Calculated properties

We ran HSE06 on ZrSi3C4 [P-4m2] and found that its formation enthalpy is -0.1 eV/atom.

When Ba1 F6 Mn1 [R-3, #148] is calculated with r2SCAN+U, the asymptotic Curie temperature is -0.37 K.

We ran r2SCAN on Er(SeO3)Cl [Pnma] (at 300 K) and found that its phononic part of the thermal conductivity for heat flow along the crystallographic a axis is 1.2 W/m-K, its κL,b is 3.7 W/m-K and its lattice thermal conductivity along the c axis is 2.0 W/m-K.

We ran r2SCAN+rVV10 on RaIF [P4/nmm] and found that its C11 is 59.6 GPa, its C12 is 25.4 GPa, its C13 is 27.2 GPa, its C33 is 40.9 GPa, its C44 is 19.2 GPa and its C66 is 25.1 GPa.

When Si3C2S2 [P-4m2] is calculated with r2SCAN+rVV10, the D_calc is 2.82 g/cm^3, the energy relative to competing phases is 88 meV/atom and the cohesion energy is 5.57 eV/atom.

When Mn4 O15 Si5 [P-1, #2] is calculated with r2SCAN+U, the electron effective mass for density of states calculations is 6.6 m_e, the 300 K effective density of conduction-band states NC is 4.3e+20 cm^-3, the ΔE to next CB (same spin) is 0.00 eV, the effective mass of a hole (m*h) is 16 m_e, the DOS effective mass m*_DOS (holes) is 9.9 m_e and the NV (300 K) is 7.9e+20 cm^-3.

We ran r2SCAN on Ag1 Fe3 Pt4 [P4/mmm, #123] and found that its saturation magnetic polarisation Js is 1.11 T and its spin polarization of the density of states at the Fermi level is -52 %.

When TiPdAgIn [F-43m] is calculated with r2SCAN, the Ti 3d contribution to N(EF) in states per eV per Ti atom is 1.37, the Pd 4d contribution to N(EF) in states per eV per Pd atom is 0.18, the Ag 4d contribution to N(EF) in states per eV per Ag atom is 0.086, the In 5s contribution to N(EF) in states per eV per In atom is 0.015 and the In 5p contribution to N(EF) in states per eV per In atom is 0.24.

We ran SCAN+rVV10 on Cl4 Li1 Mg1 Na1 [P2/m, #10] and found that its harmonic average of the effective mass of holes over crystal directions is 1.479 m_e.

We ran r2SCAN on BiScTeO6 [P-31c] (at 600 K) and found that its κL is 2.0 W/m-K, its lattice contribution to thermal conductivity in the isotopically pure limit is 2.0 W/m-K, its lattice thermal conductivity of a polycrystal with 100 nm grains is 1.8 W/m-K, its lattice thermal diffusivity is 0.72 mm²/s, its volumetric heat capacity at constant volume is 2.84 MJ/(m³ K) and its anharmonic linewidth/frequency (heat-capacity-weighted, %) is 4.1.

We ran r2SCAN shifted to the HSE06 gap on Sc3(SeO3)4F [P63] and found that its refractive index extrapolated to infinite wavelength is 1.88, its electronic part of the relative permittivity (εel) is 3.53, its refractive index at a wavelength of 589 nm is 1.91, its birefringence in the long-wavelength limit is 0.042, its optical anisotropy Δn (589 nm) is 0.044 and its reciprocal dispersive power is 38.

We ran r2SCAN on Mg2 Sn1 Zr1 [P4/mmm, #123] and found that its Zr 4d contribution to N(EF) in states per eV per Zr atom is 0.96, its Sn 5s contribution to N(EF) in states per eV per Sn atom is 0.013 and its Sn 5p contribution to N(EF) in states per eV per Sn atom is 0.24.